First-principles data

Y₅Sb₄S (space group I4/m); r²SCAN+rVV10; ρ_calc 5.74 g/cm^3; formation energy ΔE_cp relative to the most competing phases 23 meV/atom; E_coh 5.16 eV/atom; Fermi-level density of states 0.21 per eV per atom